Within r2SCAN meta-GGA, Ti6WGa5 [C2/m] is found to have an abs. cross section per particle volume (small sphere in water, 400–700 nm) of 13 μm²/μm³ and an abs. cross section per particle volume (small sphere in water, 700–1350 nm) of 4.5 μm²/μm³. Within r2SCAN+rVV10 with HSE06 band edges, the InGaZnO4(11-20)/RuAs2(010) heterointerface is found to have a hole barrier from InGaZnO4 into RuAs2 of -1.83 eV and an electron barrier from RuAs2 into InGaZnO4 of 0.162 eV. Within r2SCAN+rVV10, ScPSe3S [P-1, #2] is found to have a Bader volume averaged over Sc sites of 10.9 Å^3, a Bader volume averaged over P sites of 13.5 Å^3, a Bader volume averaged over Se sites of 32.3 Å^3 and a Bader volume averaged over S sites of 26.9 Å^3. Within HSE06 hybrid DFT, the (001) surface of In2S3 [I41/amd] (ending in 2 S over 2 In, 2 S and In, from the bulk band edges) is found to have a surface IP of 6.7 eV. Within the study of doping limits (r2SCAN, against HSE06's band edges), orthorhombic zinc tin nitride [Pna21, #33] is found to have an n-type doping limit below the CBM of -0.97 eV and a p-type Fermi-level pinning energy above the valence-band maximum of 0.90 eV. Within r2SCAN meta-GGA, Ti2Ni2Zn [Immm, #71] is found to have an average Bader charge of Ti of 1.32 e, an average Bader charge of Ni of -1.18 e and an average Bader charge of Zn of -0.28 e. Na2AgMnF8 [Cmmm, #65] was studied in r2SCAN+U, where its magnetic moment per atom equals 0.0 Bohr magnetons per atom. MgCdSe2 [R3m, #160] was studied in r2SCAN and r2SCAN+rVV10, where its ε_s equals 8. Within HSE06 hybrid DFT, RbCsO6 [Cmmm, #65] is found to have a density of states within about 0.2 eV of the Fermi energy of 0.807 states/eV per atom. Within r2SCAN meta-GGA, LaAs2P3 [P21/m, #11] is found to have an ε″ (interband, 3 eV) of 14 and an ε″ (interband, 5 eV) of 14. Within AMSET without the carriers' screening of phonons (r2SCAN's bands fitted to HSE06's, with spin-orbit coupling), In4Te2S [Pnnm, #58] (temperature: 600, bands: hse06, carriers: holes, doping: 19) is found to have a p-type Seebeck coefficient S (10¹⁹ cm⁻³, 600 K, AMSET) of 308 μV/K, a maximum p-type power factor at 600 K from AMSET of 3.6 μW/(cm K²), a (S²σ)_max for hole doping along the highest-PF axis (AMSET, T = 600 K) of 4.4 μW/(cm K²), a ratio of the maximum p-type power factor along the best axis to the worst-axis power factor at the same carrier concentration (AMSET, 600 K) of 1.4 and a figure of merit zT at 600 K and optimal hole doping, using an assumed value of κ_l of 0.20. NiPd3 [Pm-3m] was studied in r2SCAN meta-GGA, where its NN Ni–Pd separation equals 2.71 Å.